Simulation summary

HSE06+D3 gives GaHg2AgSe4 (No. 121) a theoretical energy band gap of 0.65 eV.

hybrid DFT (HSE06) predicts that Mg2C3 (No. 12) (biaxially strained by +3% in the (100) plane, cell otherwise fixed) has a theoretical energy band gap of 1.98 eV.

r²SCAN+rVV10 gives In6As2Se5S (No. 8) a theoretical energy band gap of 1.04 eV.

DFT (r2SCAN) predicts that Au2AgCuSc4 (No. 166) has a theoretical energy band gap of 0.00 eV.

r²SCAN+rVV10 predicts that C12H11HgI2N9O (No. 2) has a theoretical energy band gap of 2.88 eV.

TM gives MgBa2S2I2 (100) (No. 139) (7.4 Å thick film) a theoretical energy band gap of 1.69 eV.

BLYP predicts that FeLiF6 (No. 149) has a theoretical energy band gap of 1.62 eV.

DFT (r2SCAN) predicts that CsSc2PaS4 (P63/mmc) has a theoretical energy band gap of 0.00 eV.

hybrid DFT (HSE06) predicts that Sc6AsS4 (Cmcm) has a theoretical energy band gap of 0.00 eV.

hybrid DFT (HSE06) predicts that YLi5O4 (No. 10) has a theoretical energy band gap of 5.94 eV.

DFT (PBEsol) gives Sn2TiMnGd (No. 119) (remark: not the ground state; doubtful) a theoretical energy band gap of 0.00 eV.

DFT (r2SCAN) predicts that FeMnNb (No. 74) has a theoretical energy band gap of 0.00 eV.

GW (G₀W₀@r²SCAN) gives RuTaAs (No. 216) a theoretical energy band gap of 0.86 eV.

DFT (r2SCAN) gives Cu9Sr3Si2 (No. 71) a theoretical energy band gap of 0.00 eV.

hybrid DFT (HSE06) gives GaTlOS (No. 29) a theoretical energy band gap of 1.98 eV.

hybrid DFT (HSE06) gives Ba6PtO5 (C2/m) a theoretical energy band gap of 2.96 eV.